Calculated properties

Within SevenNet-0 (machine-learned potential), fcc Ni is found to have a volume of the unit cell of 43.04 Å³ and a number of atoms in the cell of 4.
C12H16BrFN2Pd (P-1) was studied in r2SCAN+rVV10, where its volume of the unit cell (66 atoms) equals 666.6 Å³ and its volume per atom equals 10.10 Å³.
orthorhombic Hf3TiIn (Imm2) was studied in DFT (r2SCAN), where its volume of the unit cell equals 211.1 Å³ and its number of atoms in the cell equals 10.
Within vdW-DF2, Nb2SnC MAX phase (P63/mmc) is found to have a volume of the unit cell (8 atoms) of 137.8 Å³.
Within r2SCAN+U, orthorhombic Mn7IrO16 (Cmmm) is found to have a volume of the unit cell of 457.0 Å³ and a number of atoms in the cell of 48.
trigonal AuSnSb (P3m1) was studied in HSEsol, where its volume of the unit cell equals 72.22 Å³ and its number of formula units Z equals 1.
hexagonal NbCu2 (P6/mmm) was studied in DFT-PBEsol, where its volume of the unit cell (3 atoms) equals 39.93 Å³ and its volume per atom equals 13.31 Å³.
trigonal Ga2AlN3 (P3m1) was studied in PET-OMat-S (machine-learned potential), where its volume of the unit cell (Z = 2) equals 136.5 Å³.
Within DFT (r2SCAN), monoclinic TaMoIr10 (C2/m) is found to have a volume of the unit cell (Z = 2) of 348.3 Å³ and a volume per atom of 14.51 Å³.
Within DFT (r2SCAN), trigonal PbAs2O6 (P-31m) is found to have a volume of the unit cell of 114.4 Å³, a number of formula units Z of 1 and a volume per atom of 12.71 Å³.
LaCu3AlReTc2O12 (P-1) was studied in r2SCAN+U, where its volume of the unit cell equals 209.8 Å³, its number of atoms in the cell equals 20 and its volume per atom equals 10.49 Å³.
tetragonal ordered LiI0.25Cl0.25Br0.5 (I-4) was studied in DFT-PBEsol, where its volume of the unit cell equals 399.5 Å³ and its number of atoms in the cell equals 16.
zinc blende CuCl was studied in r2SCAN0, where its volume of the unit cell (8 atoms) equals 157.6 Å³.
monoclinic TaVO4 (P21/c) was studied in LAK, where its volume of the unit cell equals 136.5 Å³, its number of formula units Z equals 2 and its volume per atom equals 11.38 Å³.
orthorhombic Y13N15 (Cmmm) was studied in DFT (r2SCAN), where its volume of the unit cell (56 atoms) equals 860.2 Å³.
tetragonal Ta8Au (I4/mmm) was studied in PET-OMAD-S (machine-learned potential), where its volume of the unit cell (18 atoms) equals 315.8 Å³.